Gd3WO6Cl3 (space group P63/m) by r²SCAN -> sizes of spin moments (with spin-orbit coupling, Gd) 6.85 μB, net spin moment (with spin-orbit coupling) 20.92 μB per formula unit
Co(0001) on HfN(110) (rock salt structure) by r2SCAN+rVV10 -> work of separation 3.67 J/m², work of adhesion (at most twice the metal's surface energy) 3.67 J/m², contact angle 63.9 degrees, spacing 2.14 Å
As1 S3 Sc4 (space group I4/mmm) by r²SCAN -> energy of formation -2.03 eV per atom
Cd1 Na1 Sb1 (space group Pnma), electrons as charge carriers by HSE06 + SOC -> Seebeck coefficient at 900 K (doping 1e+18 per cm³) -251 μV/K, Seebeck coefficient at 900 K (doping 1e+19 per cm³) -325 μV/K, Seebeck coefficient at 900 K (doping 1e+20 per cm³) -186 μV/K, Seebeck coefficient at 900 K (doping 1e+21 per cm³) -92 μV/K
Au3 O6 Sc1 (space group P-1), nitrogen dopant on an oxygen site (N_{O}), Wyckoff 2i, x = 0.32, y = 0.65, z = 0.67, at equilibrium with the decomposition phases by r2SCAN with HSE06 band edges -> formation energy with Fermi level in mid gap 3.87 eV
Au5 La2 Si3 (space group Ibam) by r²SCAN -> width of hyperbolic range 0.00 eV, mean interband ε2 from 800 to 2500 nm 35
Ge4 Ru2 Sm3 (space group C2/m) by r²SCAN -> resistivity times mean free path along worst axis 49.9 ×10⁻¹⁶ Ω m²
Bi2 Se3 Sn2 Te3 (space group P-1), periodic 2/2 multilayer by rev-vdW-DF2 -> energy of formation -0.28 eV per atom
Nb6 V7 (space group R-3m) by r2SCAN+rVV10 -> density of states within about 0.4 eV of the Fermi level 1.009 states/eV per atom
Ti2ZnN MAX phase, arsenic dopant on a nitrogen site (As_{N}), 1-in-8 replacement by SG4 (remark: doubtful: it includes the strain energy of another functional's geometry) -> substitution energy 5.28 eV
Cd1 F5 Sc1 (space group C2/c) by r²SCAN -> mean Bader basin volume (Cd) 14.4 Å³, mean Bader basin volume (Sc) 8.1 Å³, mean Bader basin volume (F) 16.3 Å³
B2 Nb2 V1 (space group P4/mbm) by r²SCAN -> elastic constant (C11) 508 GPa, elastic constant (C12) 124 GPa, elastic constant (C13) 142 GPa, elastic constant (C33) 479 GPa, elastic constant (C44) 214 GPa, elastic constant (C66) 173 GPa
O1 S2 Sm2 (space group P2_1/c) by r²SCAN -> strongest infrared line 421 cm-1, strongest infrared line's intensity 441 km/mol, total infrared intensity 3404 km/mol, highest polar longitudinal frequency 481 cm-1
Br2 K1 Li4 N1 (space group R-3m) by r²SCAN -> lowest optical phonon at the zone centre (negative if imaginary) 69.34 cm⁻¹, mean electronic relative permittivity 3.533, long-wavelength refractive index (mean over directions) 1.880
Co1 Ta2 W1 (space group R-3m) by AM05 -> density of states within about 0.2 eV of the Fermi level 1.068 states/eV per atom, mean Fermi velocity 3.050 10⁵ m/s
Bi1 Ni2 Sn1 (space group Pmmn) by r²SCAN -> nearest neighbours (Ni–Ni) 2.50 Å, nearest neighbours (Ni–Sn) 2.59 Å, nearest neighbours (Ni–Bi) 2.68 Å
As1 Cr1 Li1 O1 (space group Pmma) by r²SCAN -> reflectance (450 nm) 33 %, reflectance (550 nm) 31 %, reflectance (633 nm) 31 %, reflectance (650 nm) 31 %
Hf1 Po2 (space group P-3m1) by r2SCAN+rVV10 -> energy of formation -0.65 eV per atom
Al4 Nb2 Y1 (101) surface (space group I4/mmm), 2 Al termination above Nb by r²SCAN -> work function 4.50 eV
Bi1 N1 Ni1 Sr2 (space group P4/mmm) by r²SCAN -> mean Bader basin volume (Sr) 19.4 Å³, mean Bader basin volume (Ni) 19.5 Å³, mean Bader basin volume (Bi) 43.0 Å³, mean Bader basin volume (N) 16.2 Å³
Hf1 O4 Si1 (space group I4_1/amd), defect pair of a silicon antisite on the hafnium site and a silicon antisite on the hafnium site (Si_{Hf}–Si_{Hf}) by r²SCAN -> metastable transition level above valence band (0/-1) 3.31 eV, metastable transition level above valence band (-1/-2) 3.25 eV
Cr1 S3 V1 (space group P2_1/m) by r²SCAN -> nearest neighbours (V–S) 2.28 Å, nearest neighbours (Cr–S) 2.37 Å
rock-salt CdS (space group Fm-3m) by HSE06 + SOC -> undoped Seebeck coefficient (900 K) -184 μV/K
CaInGaBi (space group Pmmm) by r2SCAN+rVV10 -> band centre from the Fermi level (filled shells, Ga 4p) -2.87 eV, electrons per atom (filled shells, Bi 6s) 1.8, band centre from the Fermi level (filled shells, Bi 6s) -11.00 eV, electrons per atom (filled shells, Bi 6p) 3.6, band centre from the Fermi level (filled shells, Bi 6p) -2.76 eV
In3 P1 S3 (space group Pmn2_1), at T = 600 K by r2SCAN+rVV10 -> lattice thermal conductivity within one 100 nm grain (a) 1.9 W/(m K), lattice thermal conductivity within one 100 nm grain (b) 0.64 W/(m K), lattice thermal conductivity within one 100 nm grain (c) 0.83 W/(m K)
Au2 Si1 Te3 (space group Imm2) by r2SCAN+rVV10 -> elastic constant (C11) 91.1 GPa, elastic constant (C12) 40.8 GPa, elastic constant (C13) 58.4 GPa, elastic constant (C22) 88.5 GPa, elastic constant (C23) 48.7 GPa, elastic constant (C33) 69.0 GPa
amorphous ZnGaOx (Zn:Ga = 65:35) by r2SCAN+rVV10 (remark: a learned potential made the glass; this method failed its lab check; its conductivities tend to be low) -> Allen-Feldman thermal conductivity (100 K) 0.471 W/(m K), Allen-Feldman thermal conductivity (150 K) 0.600 W/(m K), Allen-Feldman thermal conductivity (200 K) 0.684 W/(m K), Allen-Feldman thermal conductivity (250 K) 0.741 W/(m K), Allen-Feldman thermal conductivity (400 K) 0.828 W/(m K), Allen-Feldman thermal conductivity (500 K) 0.854 W/(m K)
Al2 P2 Se6 (space group R3) by r2SCAN+rVV10 -> electron mass (in the ab plane) 0.29 m_e, electron mass (along c) 0.81 m_e
C4 Nb1 Ta1 Ti2 (space group Pmmm), neutral niobium antisite on the tantalum site (Nb_{Ta}), 32 atoms per supercell, pure elements as reference by HSE06 (remark: doubtful: it includes the strain energy of another functional's geometry) -> defect formation energy 0.24 eV
O1 Sc2 Ti1 Zn1 (space group P4/mmm) by r²SCAN -> volume 15.5 Å³ per atom
Hf4NbMoN6 (space group Amm2) by HSE06 -> density of states within about 0.4 eV of the Fermi level 0.201 states/eV per atom
Mo2 V3 (space group R-3m) by r²SCAN -> volume 14.1 Å³ per atom